Calculated properties

Compound  Symmetry  Theory  Remark  Result
Cu11V4O16  P-4m2  r2SCAN meta-GGA  -  volume of the conventional unit cell 359.9 Å³; number of atoms in the cell 31; volume per atom 11.61 Å³
niobium (Nb)  Fd3̄m, No. 227  MEAM (force field)  -  unit-cell volume 447.7 Å³; number of atoms in the cell 24
MoP  P-6m2  r2SCAN meta-GGA  -  volume of the unit cell (2 atoms) 28.86 Å³
L10 PdMn  P4/mmm, No. 123  GGA-PBEsol  not the ground state  volume of the conventional unit cell 28.82 Å³; number of atoms in the cell 2